| crystal | symmetry | system | method | result |
|---|---|---|---|---|
| Mg3VO4 | P2/c, #13 | temperature: 300, grain: 20 | DFT-HSE06 | fractional four-phonon scattering rate Γ4/Γ_tot of heat-carrying phonons at 300 K from the HSE06 Boltzmann transport equation (BTE) 5.6 %; phonon mean free path at 50% cumulative lattice thermal conductivity at 300 K (BTE, HSE06) 50.5 nm |
| dmitryivanovite (calcium monoaluminate) | - | - | DFT-HSE06 | calculated min. direct gap 6.30 eV |